Ba₃Bi₄Mg₂ (space group C2/m, No. 12) / r²SCAN+rVV10 / energy above hull: 68 meV/atom / cohesive energy: 3.14 eV/atom / density: 6.65 g/cm³ / formation energy with spin-orbit coupling: -0.865 eV/atom
CaRhAlSi2 (space group I-4m2) / r2SCAN meta-GGA / nearest neighbours (Si–Si): 2.40 Å / nearest neighbours (Al–Si): 2.47 Å / nearest neighbours (Rh–Si): 2.47 Å / nearest neighbours (Ca–Si): 3.07 Å
Ti5O2 (space group C2/c), (100) surface, ending in Ti over O, Ti, Ti and Ti / r2SCAN meta-GGA / outer atoms move out from slab middle (Ti): -0.23 Å
titanium(III) sulfate (space group P1̄, No. 2) / r²SCAN+U / elastic constant (C24): 5.2 GPa / elastic constant (C25): -6.6 GPa / elastic constant (C26): 0.1 GPa / elastic constant (C34): -5.0 GPa / elastic constant (C35): 4.0 GPa / elastic constant (C36): -2.2 GPa
BaBeNpN3 (space group P-1) / HSE06 hybrid DFT / calculated band gap: 1.95 eV
Co₂Ga₃Ni (space group P3̄m1, No. 164), (101̄0) surface, d_slab = 3.5 Å / PBEsol+DMFT / largest lasting moment of a d shell in the paramagnet: 0.994 μB / largest instantaneous moment of a d shell: 1.649 μB / mass enhancement of the quasiparticles: 2.257
Au₄LaMgSn₂ (space group R3̄m, No. 166) / r2SCAN meta-GGA / colour CIELAB (L*): 82 / colour CIELAB (a*): 2 / colour CIELAB (b*): 4 / colour CIELAB (C*): 4
Sr2DySbO6 (space group P21/c) / r2SCAN meta-GGA (remark: 4f levels left out) / energy above hull: 0.0 meV/atom / density: 6.56 g/cm³ / formation energy with spin-orbit coupling: -2.947 eV/atom [experimental value: Sr2DySbO6 (tetragonal): density 6.64 g/cm³]